Simulation summary

DFT-LDA predicts that Hg$_{3}$Cd$_{3}$SeTe$_{5}$ (space group P3m1, #156) has a unit cell volume of 393.1 Å³, a number of atoms in the cell of 12 and a volume per atom of 32.76 Å³. r2SCAN+D3(BJ) predicts that W$_{3}$MoSe$_{2}$Te$_{6}$ (space group Pm, #6) has a unit cell volume (12 atoms) of 294.5 Å³. DFT (r2SCAN) gives LuAg2In (space group I4/mmm) a unit cell volume of 161.5 Å³, a number of atoms in the cell of 8 and a volume per atom of 20.19 Å³. r2SCAN+rVV10 predicts that barium strontium telluride (BaSr$_{2}$Te$_{3}$) (space group P$\bar{3}$m1, #164) has a unit cell volume of 234.1 Å³ and a number of formula units Z of 1. PET-OMat-S (machine-learned potential) predicts that cesium silver tin chloride (CsAgSnCl$_{6}$) (space group P312, #149) has a unit cell volume of 322.5 Å³ and a number of atoms in the cell of 9. SG4 predicts that the La-Zn compound La$_{3}$Zn$_{2}$ (space group Immm, #71) has a unit cell volume (Z = 2) of 268.6 Å³. PET-MAD-S 1.6 (machine-learned potential) predicts that ZnSiSbAs (space group I212121) has a unit cell volume of 391.0 Å³, a number of atoms in the cell of 16 and a volume per atom of 24.43 Å³. DFT (r2SCAN) predicts that Hf3Ni3As4 (space group I-43d) has a unit cell volume (40 atoms) of 632.8 Å³. DFT (r2SCAN) predicts that ZnZrO3 (space group R-3) has a unit cell volume (hexagonal axes) of 349.7 Å³, a number of atoms in the cell of 30 and a volume per atom of 11.66 Å³. mBEEF predicts that the Y-Al compound Y$_{3}$Al (space group Pm$\bar{3}$m, #221) has a unit cell volume (Z = 1) of 110.8 Å³. DFT (r2SCAN) gives half-Heusler ZrPdPb a unit cell volume of 266.9 Å³, a number of formula units Z of 4 and a volume per atom of 22.24 Å³. DFT (r2SCAN) gives the Mg-Rh-Zn-Ga compound MgRh$_{2}$ZnGa$_{2}$ (space group P$\bar{3}$m1, #164) a unit cell volume of 86.17 Å³ and a number of atoms in the cell of 6. PET-OMAD-S+D3(BJ) (machine-learned potential) gives C$_{6}$H$_{12}$O$_{2}$ (space group P$\bar{1}$, #2) a unit cell volume of 325.1 Å³ and a number of formula units Z of 2. PBE+U predicts that Gd2OsSi3 (space group P63/mmc) has a unit cell volume (Z = 4) of 472.3 Å³. r2SCAN+rVV10 predicts that CsK$_{2}$As$_{7}$P$_{4}$ (space group P$\bar{1}$, #2) has a unit cell volume of 835.8 Å³ and a number of formula units Z of 2. DFT (r2SCAN) predicts that gallium chloride (GaCl$_{2}$) (space group Pnna, #52) has a unit cell volume of 665.5 Å³, a number of atoms in the cell of 24 and a volume per atom of 27.73 Å³. DFT (PBEsol) gives Ga$_{3}$Sb$_{2}$As (space group P3m1, #156) a unit cell volume (6 atoms) of 160.3 Å³ and a volume per atom of 26.71 Å³. DFT (PBEsol) gives Ga$_{2}$NP (space group P$\bar{4}$m2, #115) a unit cell volume of 61.48 Å³ and a number of atoms in the cell of 4. PET-OMat-S (machine-learned potential) gives barium silicide (Ba$_{2}$Si) (space group Pnma, #62) a unit cell volume of 468.6 Å³ and a number of atoms in the cell of 12. r2SCAN+rVV10 gives lanthanum zinc platinum oxide (La$_{2}$ZnPtO$_{6}$) (space group R$\bar{3}$, #148) a unit cell volume (hexagonal axes, 30 atoms) of 371.5 Å³. r2SCAN+rVV10 predicts that niobium manganese germanide (Nb$_{2}$Mn$_{3}$Ge) (space group R$\bar{3}$m, #166) has a unit cell volume (hexagonal axes, 18 atoms) of 251.9 Å³. r2SCANh predicts that Ba$_{2}$SrTeO$_{6}$ (space group R$\bar{3}$, #148) has a unit cell volume (hexagonal axes, Z = 3) of 473.7 Å³. SevenNet-0 (machine-learned potential) predicts that Cr2Cu3Ge (space group P63/mmc) (remark: not the ground state) has a unit cell volume (12 atoms) of 157.1 Å³. DFT (PBEsol) gives xenotime YPO$_{4}$ a unit cell volume (Z = 4) of 284.9 Å³ and a volume per atom of 11.87 Å³.